Computed values

hexagonal NbRuC in P-62m by PET-MAD-S 1.6 (machine-learned potential) → conventional cell volume (Z = 3) 106.0 Å³, volume per atom 11.78 Å³
Ga2S3 in C2221 by DFT-r2SCAN → conventional cell volume (20 atoms) 430.6 Å³
monoclinic BaPt2GeBi in P21/m by DFT-r2SCAN → conventional cell volume (Z = 2) 235.0 Å³, volume per atom 23.50 Å³
monoclinic TiVO4 in C2/m by DFT-r2SCAN → conventional cell volume (24 atoms) 245.5 Å³
orthorhombic TiSn2 in Fddd by PET-OMat-S (machine-learned potential) → conventional cell volume (48 atoms) 1089 Å³
TaC in F-43m by SevenNet-0 (machine-learned potential) → conventional cell volume 112.9 Å³, number of atoms in the cell 8
rhombohedral K4ScTaCl12 in R-3m by DFT-PBE → conventional cell volume (hexagonal axes) 1610 Å³, number of atoms in the cell 54, volume per atom 29.82 Å³
orthorhombic ScCuAlSn in Pmmm by SevenNet-l3i5 (machine-learned potential) → conventional cell volume 73.15 Å³, number of atoms in the cell 4
MgFeB4 in Cmmm by DFT-r2SCAN → conventional cell volume (24 atoms) 203.5 Å³
magnesium aluminium oxide spinel by OFR2 → conventional cell volume (56 atoms) 529.7 Å³
tetragonal CrIr in P4/mmm by vdW-DF3-opt1 → conventional cell volume (Z = 1) 25.71 Å³
monoclinic FePd6Zn5 in C2/m by r2SCAN+rVV10 → conventional cell volume 329.9 Å³, number of formula units Z 2
gamma-silver sulfoiodide by PBE+D3(BJ) → conventional cell volume (hexagonal axes, Z = 3) 339.1 Å³
Y4As3Sb in Cmmm by DFT-HSE06 → conventional cell volume 413.1 Å³, number of formula units Z 2
tetragonal HfAgSiAs in P4/nmm by DFT-PBEsol → conventional cell volume (Z = 2) 137.6 Å³, volume per atom 17.20 Å³
orthorhombic Ti2Zn3In3 in Pmmm by DFT-r2SCAN → conventional cell volume 140.2 Å³, number of atoms in the cell 8
tetragonal Zn2TiMnO6 in P4/mmm by PET-OMat-S (machine-learned potential) (remark: not the ground state) → conventional cell volume (10 atoms) 109.4 Å³
LaPtAs2 in Pnma by DFT-r2SCAN → conventional cell volume 357.4 Å³, number of formula units Z 4
MgZnSb4 in P41 by DFT-r2SCAN → conventional cell volume 804.5 Å³, number of formula units Z 4
Cs2KBi2Cl9 in P321 by r2SCAN+rVV10 → conventional cell volume (Z = 1) 456.5 Å³
monoclinic TaNbO5 in P2/m by DFT-PBE → conventional cell volume 248.9 Å³, number of atoms in the cell 14, volume per atom 17.78 Å³
rhombohedral GaAl2BAs4 in R3m by GFN1-xTB (tight binding) → conventional cell volume (hexagonal axes, 24 atoms) 482.2 Å³
orthorhombic InAlPSb in Pmm2 by DFT (LDA) → conventional cell volume 105.2 Å³, number of formula units Z 1, volume per atom 26.31 Å³
3C-aluminium nitride by AFQMC → conventional cell volume (8 atoms) 84.30 Å³
orthorhombic Nb5Fe6Al in Immm by DFT-r2SCAN → conventional cell volume (Z = 2) 339.4 Å³
orthorhombic GeSi5 in C222 by MACE-MPA-0 (machine-learned potential) → conventional cell volume 500.7 Å³, number of formula units Z 4, volume per atom 20.86 Å³
tetragonal Y2SiS in I41/amd by vdW-DF2 → conventional cell volume (16 atoms) 393.8 Å³
Pb2MgHgTe4 in Cmmm by DFT-PBEsol → conventional cell volume 484.8 Å³, number of atoms in the cell 16
monoclinic CdZn3STe3 in Cm by Stillinger-Weber (force field) → conventional cell volume (16 atoms) 439.4 Å³
tetragonal NiCoAl2 in P4/mmm by DFT-PBE → conventional cell volume (Z = 1) 47.45 Å³, volume per atom 11.86 Å³
Nb2Mo4RuPt in Pmmm by DFT-r2SCAN → conventional cell volume 127.4 Å³, number of formula units Z 1, volume per atom 15.92 Å³
hexagonal HfTe in P-6m2 by rev-vdW-DF2 → conventional cell volume 47.29 Å³, number of formula units Z 1, volume per atom 23.64 Å³